DFT results

BaSe2O5 [P21/c], (010) surface, ending in O over Ba / DFT-r2SCAN / out-of-plane displacement of outer oxygen atoms (positive away from the slab centre) 0.28 Å
Ge₄Ni₂Y₃ [C2/m] / DFT-r2SCAN / Ni-site Vzz -2.00 ×10²¹ V/m² / ηQ(Ni) 0.73 / abs(CQ) for Ni 7.84 MHz / highest pure quadrupole resonance frequency of nickel 4.25 MHz
Ba₂In₂Mg₃ [C2/m] / DFT-r2SCAN / average Bader volume of Ba 33.2 Å^3 / average Bader volume of Mg 18.2 Å^3 / average Bader volume of In 54.2 Å^3
NbPd₇Sb₂ [I4/mmm] / DFT-r2SCAN (remark: metallic, and in good metals electrons carry most of the heat) / Pugh ratio (K/G) 3.57 / longitudinal sound velocity vL 4.52 km/s / vt 2.04 km/s / vm 2.30 km/s / TD 263 K / glass limit of κ_lat 0.70 W m⁻¹ K⁻¹
rutile-type zirconia [P4₂/mnm] / G0W0+BSE / lowest direct exciton binding energy 0.478 eV / refractive index at λ = 589 nm from the Bethe–Salpeter equation 2.166; vs expt.: ZrO2 (phase not stated): refractive index 2.1 (at 633 nm)
LuRhIn [Pnma] / DFT-r2SCAN / unscreened plasma frequency 3.82 eV / RMS Fermi velocity 5.12 ×10⁵ m/s / interconnect figure of merit ρλ 17.9 ×10⁻¹⁶ Ω m² / ωp,min 2.56 eV / max. plasma freq. 4.83 eV / ρλ along the most favorable axis 10.9 ×10⁻¹⁶ Ω m²
Cu2MnCr3Se8 [R-3m], at 300 K / DFT-r2SCAN (remark: metallic, and in good metals electrons carry most of the heat; the lattice part leaves out scattering by electrons, so may be too high) / grain-interior phonon thermal conductivity parallel to a at 100 nm grain size 5.2 W m⁻¹ K⁻¹ / b-axis κph within one 100 nm crystallite 5.2 W m⁻¹ K⁻¹ / intragranular κ_lat along the c axis (grain size 100 nm) 4.8 W m⁻¹ K⁻¹
Cs2AlTiO3N [R3] / r2SCAN, static, by perturbation theory / maximum co-polarised NLO coefficient d in the static limit 9.40 pm/V / static Kurtz–Perry effective NLO coefficient dKP 6.59 pm/V
SSeZr [Pmn2₁], lattice parameters set to TiSSe values / r2SCAN+rVV10 (remark: without LO-TO splitting) / highest optical phonon frequency at Γ 372 1/cm
Ba6ZrSe5S3 [Fmm2] / SG4 / cell volume per atom 34.1 Å^3/atom
As₂CrNiSr [I-4m2] / DFT-r2SCAN / Sr-site Vzz -1.79 ×10²¹ V/m² / ηQ(Sr) 0.00 / abs(CQ) for Sr 13.2 MHz / highest pure quadrupole resonance frequency of strontium 2.20 MHz / Cr-site Vzz 0.39 ×10²¹ V/m² / ηQ(Cr) 0.00
Ba₂O₆SnTi [Pmm2], substitutional P on the O site (site 1 of 5), 1/24 substitution / LC-ωPBE / computed largest energy gap near the Fermi level 6.628 eV / computed HOMO-LUMO energy gap ΔEHL 6.628 eV / net spin magnetisation per cell 1 Bohr magnetons / largest single-site spin moment (m_max) 0.484 Bohr magnetons